Calculated properties

Calculations on Al2SnSe [I-42d] with r2SCAN yield a unit cell volume of 429.5 Å³ and a number of formula units Z of 4.
With r2SCAN, we obtain for O3PbTc [R-3c] a unit cell volume (hexagonal axes) of 378.6 Å³, a number of formula units Z of 6 and a volume per atom of 12.62 Å³.
Calculations on Ag8Bi7Cl40InK8 [P-1] with HSEsol yield a unit cell volume of 1963 Å³ and a number of atoms in the cell of 64.
With PET-OMAD-S (machine-learned potential), we obtain for Pb2SrTe3 [P-3m1] a unit cell volume (6 atoms) of 207.2 Å³.
Calculations on AsCd6Cs3P5Rb3 [P31m] with r2SCAN yield a unit cell volume of 572.7 Å³ and a number of formula units Z of 1.
Calculations on D022-Al3Mg [I4/mmm] with PBEsol yield a unit cell volume (8 atoms) of 139.8 Å³.
Calculations on Cd3In [Pm-3m] with LDA yield a unit cell volume (4 atoms) of 83.54 Å³.
Calculations on Cu6S5Se [P3m1] with PBEsol yield a unit cell volume of 201.3 Å³, a number of formula units Z of 1 and a volume per atom of 16.77 Å³.
Calculations on PdNi3Si2 [P-3m1] with PBE yield a unit cell volume (6 atoms) of 71.42 Å³ and a volume per atom of 11.90 Å³.
Calculations on CrHfN3Zr [P3m1] with MACE-MPA-0 (machine-learned potential) yield a unit cell volume of 64.14 Å³, a number of atoms in the cell of 6 and a volume per atom of 10.69 Å³.
Calculations on Cu4In4S4SeTe3 [P1] with B3LYP+SOC yield a unit cell volume of 425.4 Å³, a number of formula units Z of 1 and a volume per atom of 26.59 Å³.
With r2SCAN0, we obtain for C2Cr3 [Pnma] a unit cell volume (20 atoms) of 197.6 Å³ and a volume per atom of 9.880 Å³.